Calculated properties

r2SCAN with HSE06 band edges run on O8P2SnSr [C2/c], missing O atom, 8f site, fractional coordinates 0.05, 0.28, 0.1 (remark: further charges may be stable) finished: transition level above valence band (+2/0) = 2.89 eV, transition level below conduction band (+2/0) = 2.94 eV
HSE run on BiBrCdS2 [C2/m], Cd on the Bi site finished: transition level above valence band (+1/-1) = 0.57 eV, transition level below conduction band (+1/-1) = 2.01 eV